Calculated properties

orthorhombic Sr2BiTe [Cmcm]
functional: r²SCAN+rVV10
Te 5p PDOS per atom integrated over occupied states: 5.4
band center ε_5p − EF of occupied Te states: -2.72 eV

MnSe [Cmcm]
functional: DFT (PBEsol)
remark: not the ground state; doubtful: it relaxed to a cell whose proportions differ from the given one's by over 8%
formation enthalpy: -0.29 eV/atom
lab value: MnSe (Fm-3m): formation enthalpy = -154.81 kJ/mol

orthorhombic Sr3Au4Zn4 [Immm]
functional: r2SCAN meta-GGA
atomic volume: 23.4 Å³ per atom

Mg3MoO6 [R-3], neutral H interstitial, 40-atom cell, from the pure elements
functional: r2SCAN meta-GGA
defect formation enthalpy ΔHf: 0.31 eV

monoclinic Ag2HgSiTeSe3 [Cm]
functional: r²SCAN+rVV10
EFG tensor eigenvalue Vzz for Ag: -6.30 ×10²¹ V/m²
EFG asymmetry parameter η at the Ag site: 0.57
EFG tensor eigenvalue Vzz for Si: 0.74 ×10²¹ V/m²
EFG tensor eigenvalue Vzz for Te: -44.1 ×10²¹ V/m²
EFG asymmetry parameter η at the Te site: 0.61

tetragonal Sc2TiRh5B2(110) surface [P4/mbm], B termination above 2 Rh (out of ScRh2) and 2 Ti and, on the other side, Sc (out of ScRh2) termination above 2 Rh, Sc2Rh2B2, 2 Rh, B, ScRh2 and 2 Ti
functional: r2SCAN meta-GGA
average surface energy: 2.55 J m⁻²
tensile surface stress averaged over both faces and all in-plane directions: 2.7 N/m

monoclinic La2SbN [P2_1/m]
functional: r2SCAN meta-GGA
formation enthalpy: -1.59 eV/atom

monoclinic Sr3Ta2O8 [C2/c]
functional: r2SCAN meta-GGA
distance to the convex hull: 68 meV per atom
cohesive energy per atom: 6.63 eV/atom
density: 6.29 g/cm^3
energy of formation including the spin-orbit interaction: -3.238 eV/atom

orthorhombic Mg2CdS3 [Fdd2], magnesium monovacancy (VMg), 8a site (0, 0, 0), most favorable growth conditions for the defect
functional: r²SCAN with HSE06 band edges
remark: further charges may be stable
E_form (EF at midgap): 2.20 eV

tetragonal KAg2PS4 [I-42m]
functional: r²SCAN with spin–orbit coupling
intrinsic electrical conductivity in the a direction divided by the relaxation time at 900 K: 0.00019 ×10¹⁸ per Ω m s
undoped electrical conductivity over relaxation time along the c axis at 900 K: 0.00015 ×10¹⁸ per Ω m s

tetragonal LaPtZnAl2 [P4/nmm]
functional: r2SCAN meta-GGA
EFG tensor eigenvalue Vzz for La: 9.54 ×10²¹ V/m²
EFG asymmetry parameter η at the La site: 0.00
absolute value of the nuclear quadrupole coupling constant of lanthanum: 47.5 MHz
highest La NQR frequency: 10.2 MHz
EFG tensor eigenvalue Vzz for Zn: -4.74 ×10²¹ V/m²
EFG asymmetry parameter η at the Zn site: 0.00

hexagonal Zr5SiSb3 [P6_3/mcm], dilute Hf solute
functional: r2SCAN meta-GGA
remark: it replaces Zr; with a chemical potential of -1.21 eV for the replaced atom
solution energy relative to the elemental solute: -0.78 eV

amorphous Al0.41Sr0.23Lu0.19Hf0.17O0.813N0.438
functional: r²SCAN with HSE06's shift
remark: a learned potential made the glass
computed Tauc band gap: 4.007 eV
index of refraction (n) for 633 nm light: 2.012

beta-Si3N4, complex formed by a germanium dopant on a silicon site and a nitrogen monovacancy (GeSi–VN)
functional: r2SCAN meta-GGA
metastable E(2+/3+) - E_VBM: -0.19 eV

monoclinic ZnAu2F8 [P2_1/c], fluorine self-interstitial (F_i), defect formation energy minimized over growth conditions
functional: r²SCAN with HSE06 band edges
E_form (EF at midgap): 1.83 eV

orthorhombic SrZrO3 [Pnma]
functional: DFT-LDA
me*: 0.67 m_e

monoclinic RbPrBeF6 [P2_1/m]
functional: r2SCAN meta-GGA
remark: 4f levels left out
distance to the convex hull: 2 meV per atom
density: 4.31 g/cm^3

cubic Si(CN2)2 [Pn-3m]
functional: r2SCAN meta-GGA
distance to the convex hull: 222 meV per atom
cohesive energy per atom: 5.79 eV/atom
density: 1.23 g/cm^3

MgCdTe2 [P3m1]
functional: r²SCAN+rVV10
distance to the convex hull: 77 meV per atom
cohesive energy per atom: 2.73 eV/atom
density: 5.27 g/cm^3
energy of formation including the spin-orbit interaction: -0.688 eV/atom

orthorhombic La2Ir3Sb4(001) surface [Pnma], Sb (out of IrSb) termination above a half layer of La, Ir (out of IrSb), Sb, La, IrSb2, Ir, Ir, IrSb2, La, Sb, IrSb, 2 La, IrSb and Sb
functional: r2SCAN meta-GGA
outward relaxation of surface Sb atoms relative to the slab center: 0.03 Å

CaF2(111) with an Ir(111) overlayer
functional: r²SCAN+rVV10 with HSE06 band edges
barrier height ΦBn: 4.47 eV

tetragonal Fr2TeBr4Cl2 [I4/mmm]
functional: r²SCAN with spin–orbit coupling
r2SCAN-calculated gap including spin-orbit effects: 2.16 eV

orthorhombic Ba(ClO4)2 [Fddd], electrons
functional: r²SCAN with spin–orbit coupling
thermoelectric power (TEP) at 300 K with doping of 1e+18 per cubic centimetre: -435 μV/K
thermoelectric power (TEP) at 300 K with doping of 1e+19 per cubic centimetre: -244 μV/K
thermoelectric power (TEP) at 300 K with doping of 1e+20 per cubic centimetre: -118 μV/K
thermoelectric power (TEP) at 300 K with doping of 1e+21 per cubic centimetre: -103 μV/K

orthorhombic Ca(N3)2 [Fddd], interstitial hydrogen atom (H_i)
functional: r²SCAN with HSE06 band edges
number of unpaired electrons (q = +1): 0.00
number of unpaired electrons (q = 0): 1
number of unpaired electrons (q = -1): 0.00

PtZr2S3Se3 [P3m1]
functional: rVV10
Hill-averaged shear modulus GH: 25.55 GPa
Hill Young's modulus EH: 63.47 GPa
C11: 129.8 GPa
C12: 32.04 GPa
C13: 15.69 GPa

red ZnP2
functional: r2SCAN meta-GGA
energy separation between the two highest valence bands: 0.00 eV

orthorhombic Ba3Zn4Ga4 [Immm]
functional: r2SCAN meta-GGA
Ga 4p PDOS per atom integrated over occupied states: 3.2
band center ε_4p − EF of occupied Ga states: -1.76 eV

botallackite (Cu2(OH)3Cl)
functional: r²SCAN+rVV10
distance to the convex hull: 6 meV per atom
cohesive energy per atom: 3.74 eV/atom
density: 3.69 g/cm^3
lab value: density = 3.598 g/cm³ (botallackite, from X-ray cell)

tetragonal La2ScPd3Sn4 [P-4m2]
functional: r2SCAN meta-GGA
elastic stiffness C11: 124 GPa
elastic stiffness C12: 57.8 GPa
elastic stiffness C13: 80.0 GPa
elastic stiffness C33: 121 GPa
elastic stiffness C44: 27.8 GPa
elastic stiffness C66: 34.8 GPa

orthorhombic LiB6C [Amm2]
functional: r2SCAN meta-GGA
αe: 0.203
binding energy of the electron polaron: 11 meV
polaron-renormalized electron effective mass: 0.32 m_e
⟨ħω_LO⟩: 52 meV

monoclinic Lu2Sc4WN8 [Cm]
functional: r2SCAN meta-GGA
density: 7.35 g/cm^3
cohesive energy per atom: 6.50 eV/atom

orthorhombic MnPd2Cu2Au [Pmc2_1]
functional: r2SCAN meta-GGA
formation enthalpy: -0.23 eV/atom